Computed values

| compound | space group | case | functional | remark | result | experiment |
|---|---|---|---|---|---|---|
| orthorhombic Sc5BiTe4 | Immm | - | SCAN+rVV10 | - | volume 25.5 Å³/atom | - |
| Dion–Jacobson RbNdTa2O7 | P4/mmm | - | DFT (r2SCAN) | - | electron effective mass 0.52 m_e | - |
| AlB2-type ZrB2 | - | +2% uniaxial strain parallel to [0001] | DFT (LDA) | - | density of states within about 0.2 eV of the Fermi level 0.101 states/eV per atom; energy relative to the unstrained cell 4.702 meV/atom; uniaxial stress, positive in tension 8.076 GPa | - |
| cubic LaY3O6 | Ia-3 | - | DFT (r2SCAN) | - | nearest neighbours (Y–O) 2.25 Å; nearest neighbours (La–O) 2.41 Å | - |
| cubic SrNbS3 | Pm-3m | - | MACE-MPA-0 (machine-learned potential) | - | formation energy -1.24 eV/atom | - |
| orthorhombic Pb3O2(OH)Cl | Pmc21 | - | r²SCAN+rVV10 | - | elastic constant (C11) 95.9 GPa; elastic constant (C12) 16.0 GPa; elastic constant (C13) 17.0 GPa; elastic constant (C22) 44.8 GPa; elastic constant (C23) 24.0 GPa; elastic constant (C33) 54.3 GPa | - |
| orthorhombic Mo2AsN | Pmm2 | - | DFT (r2SCAN) | - | volume 13.2 Å³/atom | - |
| tetragonal Mg4Te3Se(114) | P-4m2 | Mg4Te3Se termination above Mg4Te3Se | r²SCAN+rVV10 | - | tensile surface stress averaged over directions 0.2 N/m | - |
| tetragonal CaRh4In3 | P4/mmm | - | DFT (r2SCAN) | metallic, and in good metals electrons carry most of the heat | bulk over shear modulus 2.04; longitudinal sound speed 4.88 km/s; transverse sound speed 2.66 km/s; mean sound speed 2.97 km/s; Debye temperature 343 K; minimum lattice thermal conductivity 0.86 W/(m K) | - |
| tetragonal SiO2 | I-42d | - | DFT (r2SCAN) | - | energy above hull 6 meV/atom; cohesive energy 6.47 eV/atom; density 2.23 g/cm³ | SiO2 (amorphous, fused quartz): density = 2200 kg/m³ (298 K); SiO2 (α): cohesive energy = 1851 kJ/mol (0 K, from formation enthalpies) |
| orthorhombic CaYCu2Ga4 | Amm2 | - | DFT (r2SCAN) | - | states at the Fermi level per eV per atom of its element (Ca 3d) 0.25; states at the Fermi level per eV per atom of its element (Y 4d) 0.57; states at the Fermi level per eV per atom of its element (Cu 3d) 0.065; states at the Fermi level per eV per atom of its element (Ga 4s) 0.029; states at the Fermi level per eV per atom of its element (Ga 4p) 0.20 | - |
| LaPd2AlSn | P4/nmm | - | DFT (r2SCAN) | - | formation energy -0.87 eV/atom | - |
| LaFeSi2 | C2/m | - | r²SCAN+rVV10 | - | density of states within about 0.4 eV of the Fermi level 0.726 states/eV per atom | - |
| orthorhombic Au8In2Ga | Immm | - | DFT (r2SCAN) | - | absorption of a small sphere in water (400 to 700 nm) 18 μm²/μm³; absorption of a small sphere in water (700 to 1350 nm) 3.3 μm²/μm³ | - |
| tetragonal Ba3In2O5F2 | I4/mmm | - | hybrid DFT (HSE06) | - | computed band gap 3.22 eV | - |
| chalcopyrite BeSiP2 | - | small hole polaron | DFT (r2SCAN) | no self-trapped carrier was found | trapping energy 0.00 eV | - |
| monoclinic Sr2GeSe4 | P21 | - | r²SCAN+rVV10 and r²SCAN | signs depend on the cell's orientation | piezoelectric strain coefficient (d14) 0.0 pC/N; piezoelectric strain coefficient (d16) 3.6 pC/N; piezoelectric strain coefficient (d21) -3.8 pC/N; piezoelectric strain coefficient (d22) 18.0 pC/N; piezoelectric strain coefficient (d23) -3.9 pC/N; piezoelectric strain coefficient (d25) -3.2 pC/N | - |
| zincblende MgSe | - | - | PET-OMAD-S (machine-learned potential) | - | longitudinal speed of sound in a polycrystal 4.246 km/s; transverse speed of sound in a polycrystal 1.849 km/s; elastic Debye temperature 209.4 K | - |
| orthorhombic SrYCuTeS2 | Cmcm | - | r²SCAN+rVV10 | - | hole mass (along a) 0.22 m_e; hole mass (along c) 1.1 m_e | - |
| triclinic C24H24N2O12 | P-1 | - | r²SCAN+rVV10 | - | nearest neighbours (H–O) 0.98 Å; nearest neighbours (C–H) 1.08 Å; nearest neighbours (H–N) 1.08 Å; nearest neighbours (C–O) 1.26 Å; nearest neighbours (C–C) 1.37 Å | - |
| tetragonal SrLaAg2 | P4/mmm | - | DFT (r2SCAN) | - | mean Bader charge (Sr) 1.29 e; mean Bader charge (La) 1.33 e; mean Bader charge (Ag) -1.31 e | - |
| tetragonal Ta4CoW5 | P4/mmm | - | PET-OMat-S (machine-learned potential) | - | shear modulus (Hill average) 70.02 GPa; Young's modulus (Hill average) 191.5 GPa; elastic constant C11 336.7 GPa; elastic constant C12 209.8 GPa; elastic constant C13 183.3 GPa; elastic constant C33 341.9 GPa | - |
| tetragonal YTaO4 | I41/a | V_{Y} | hybrid DFT (HSE06) | further charges may be stable | transition level above valence band (+3/+1) 0.83 eV; transition level below conduction band (+3/+1) 5.22 eV; transition level above valence band (+1/0) 1.01 eV; transition level below conduction band (+1/0) 5.05 eV; transition level above valence band (0/-1) 1.19 eV; transition level below conduction band (0/-1) 4.87 eV | - |
| rhombohedral RaFeO3 | R3m | - | DFT (r2SCAN) | - | mean field temperature 855 K; Curie Weiss temperature -666 K | - |